Simulation summary

Within r2SCAN+rVV10 with HSE06 band edges, monolayer platinum diselenide supported on titanium diselenide (remark: this method failed a lab check: a barrier's change between two contacts, against spectra) is found to have a φ_Bn of 1.234 eV and a φ_Bp of 0.507 eV.

a-Ho2O3 on gallium nitride was studied in r2SCAN with hybrid band edges (remark: a learned potential made the glass; this method failed a lab check: barrier for electrons; 4f levels left out), where its E_c(Ho2O3) - E_c(GaN) equals 0.883 eV.

Within r2SCAN with HSE06 band edges, the vanadium diboride/cadmium sulfide (000-1) metal-semiconductor junction (remark: this method failed its lab check) is found to have a φ_Bn of -0.11 eV and a φ_Bp of 2.28 eV.

Within r2SCAN with HSE06 band edges, the zirconium disilicide/aluminum antimonide (110) metal-semiconductor junction (remark: this method failed a lab check: a barrier's change between two contacts on one III–V crystal; this method failed a lab check: a barrier's change between two nitrides or other such compounds on Si or Ge) is found to have a φ_Bn of 0.79 eV and a φ_Bp of 0.78 eV.